compound & space group & case & method & remark & result \\
\hline
CaLaZn3In & P3m1 & - & hybrid DFT (HSE06) & - & energy of formation -0.40 eV per atom \\
La₂ZrRh₄Sb₃ & P4̄m2 & - & hybrid DFT (HSE06) & - & density of states within about 0.4 eV of the Fermi level 0.529 states/eV per atom \\
CrAs₂Se₆ & R3 & biaxially strained by +0.8% in the (0001) plane & rev-vdW-DF2 & - & lattice constant a 6.410 Å; lattice constant c 19.85 Å; density 4.767 g/cm³; mean distance to the nearest neighbour 2.419 Å; shortest distance from As to its first shell of neighbours 2.403 Å; longest distance from As to its first shell of neighbours 2.430 Å \\
K2CaCl4 & C2/m & - & hybrid DFT (HSE06) & doubtful & hole mass (harmonic mean over directions) 1.975 m_e \\
KPrTe2 & R-3m & electrons & hybrid DFT (HSE06) & - & Seebeck coefficient at 300 K (doping 1e+18 per cm³) -520 μV/K; Seebeck coefficient at 300 K (doping 1e+19 per cm³) -324 μV/K; Seebeck coefficient at 300 K (doping 1e+20 per cm³) -144 μV/K; Seebeck coefficient at 300 K (doping 1e+21 per cm³) -41 μV/K \\
VNi3Pt4 & I4/mmm & - & DFT (r2SCAN) & - & net moment 0.26 μB per atom \\
Y₅AgTe₄ & I4/m & temperature: 300 & r2SCAN+rVV10 & - & share of the heat-carrying phonons' scattering that is by four-phonon collisions in r2SCAN with dispersion forces at 300 K 13.1 %; free path beyond which half of the heat is carried at 300 K by the Boltzmann equation in r2SCAN 29.9 nm \\
SnPtS3Se & Cm & - & r2SCAN+rVV10 & - & lattice constant a 13.20 Å; lattice constant b 3.635 Å; lattice constant c 6.290 Å; density 6.077 g/cm³; mean distance to the nearest neighbour 2.451 Å; β of the conventional cell 117.7 ° \\
melt-quenched amorphous Si-Al-Ge-O (cation ratio Si:Al:Ge = 54:28:18) & - & - & r2SCAN+rVV10 & a learned potential made the glass; this method failed its lab check; its conductivities tend to be low & Allen-Feldman thermal conductivity (100 K) 0.433 W/(m K); Allen-Feldman thermal conductivity (150 K) 0.591 W/(m K); Allen-Feldman thermal conductivity (200 K) 0.699 W/(m K); Allen-Feldman thermal conductivity (250 K) 0.775 W/(m K); Allen-Feldman thermal conductivity (400 K) 0.910 W/(m K); Allen-Feldman thermal conductivity (500 K) 0.959 W/(m K) \\
MgRhGa & I4mm & - & DFT (r2SCAN) & - & states at the Fermi level per eV per atom of its element (Rh 4d) 0.50; states at the Fermi level per eV per atom of its element (Ga 4s) 0.13; states at the Fermi level per eV per atom of its element (Ga 4p) 0.44 \\
Sc₅CoGa₄ & P4/mmm & - & DFT-LDA & - & net moment 0.04 μB per atom \\
ordered HfGe₀.₂₅Sn₀.₇₅ & P4̄3m & - & hybrid DFT (HSE06) & - & volume 33.3 Å³ per atom \\
Ag₂PdP₂O₇ & C2/c & electrons in the conduction band & HSE06 + SOC & - & highest power factor over relaxation time (300 K) 9.5 ×10¹⁰ W/(m K² s); highest power factor over relaxation time (600 K) 16 ×10¹⁰ W/(m K² s); highest power factor over relaxation time (900 K) 17 ×10¹⁰ W/(m K² s) \\
Cs₄AgAuSb₂ & C2/m & - & r2SCAN+rVV10 & - & energy above hull 1 meV/atom; cohesive energy 2.52 eV/atom; density 5.53 g/cm³; formation energy with spin-orbit coupling -0.559 eV/atom \\
La₂Rh₂Zn & C2/c & - & DFT (r2SCAN) & - & states at the Fermi level per eV per atom of its element (La 5d) 0.61; states at the Fermi level per eV per atom of its element (La 4f) 0.064; states at the Fermi level per eV per atom of its element (Rh 4d) 0.29; states at the Fermi level per eV per atom of its element (Zn 3d) 0.008 \\
TaW₃Se₆Te₂ & P6̄m2 & iron substitutional on tungsten (Fe_W) (next to 3 Se and 3 Te), 1 in every 9 substituted & r2SCAN+rVV10 & doubtful: the cells may be in different spin or electronic states, so their differences needn't come from the stated change & density of states within about 0.4 eV of the Fermi level 0.250 states/eV per atom; spin polarisation near the Fermi level 33.22 %; net spin moment of the cell 4.033 μB \\